Computed values

r2SCAN gives Ba2Pt4CuAs3 in P-4m2 an energy above hull of 88 meV/atom, a cohesive energy of 4.69 eV/atom, a states at Fermi level of 0.46 per eV per atom, an unenhanced Sommerfeld coefficient of 10.8 mJ/(mol K²), a density of 10.85 g/cm³ and a formation energy with spin-orbit coupling of -0.731 eV/atom.

r2SCAN gives ZnPt12O16 in Fm-3 an energy above hull of 0.0 meV/atom, a cohesive energy of 4.61 eV/atom, a states at Fermi level of 0.50 per eV per atom, an unenhanced Sommerfeld coefficient of 34.2 mJ/(mol K²), a density of 12.39 g/cm³ and a formation energy with spin-orbit coupling of -0.654 eV/atom.

r2SCAN gives La2Rh3Al9 in Cmcm an energy above hull of 0.0 meV/atom, a cohesive energy of 4.87 eV/atom, a states at Fermi level of 0.39 per eV per atom, an unenhanced Sommerfeld coefficient of 13.0 mJ/(mol K²) and a density of 5.62 g/cm³.

r2SCAN predicts that Hf2NiPd in C2/m has an energy above hull of 0.0 meV/atom, a cohesive energy of 5.97 eV/atom, a states at Fermi level of 0.53 per eV per atom, an unenhanced Sommerfeld coefficient of 5.00 mJ/(mol K²), a density of 12.56 g/cm³ and a formation energy with spin-orbit coupling of -0.607 eV/atom.

r2SCAN+rVV10 gives Tl3Pu2ZrS6 in C2/m an energy above hull of 41 meV/atom, a cohesive energy of 4.69 eV/atom, a states at Fermi level of 0.44 per eV per atom, an unenhanced Sommerfeld coefficient of 12.4 mJ/(mol K²), a density of 7.51 g/cm³ and a formation energy with spin-orbit coupling of -1.400 eV/atom.

r2SCAN gives SrCaMgGa in F-43m an energy above hull of 88 meV/atom, a cohesive energy of 2.34 eV/atom, a states at Fermi level of 0.57 per eV per atom, an unenhanced Sommerfeld coefficient of 5.40 mJ/(mol K²) and a density of 3.12 g/cm³.

r2SCAN gives YRhInGa4 in P4/mmm an energy above hull of 27 meV/atom, a cohesive energy of 3.93 eV/atom, a states at Fermi level of 0.25 per eV per atom, an unenhanced Sommerfeld coefficient of 4.13 mJ/(mol K²) and a density of 7.36 g/cm³.

r2SCAN predicts that Pd3PtAs8 in R-3 has an energy above hull of 0.0 meV/atom, a cohesive energy of 3.82 eV/atom, a states at Fermi level of 0.08 per eV per atom, an unenhanced Sommerfeld coefficient of 2.3 mJ/(mol K²), a density of 8.46 g/cm³ and a formation energy with spin-orbit coupling of -0.405 eV/atom.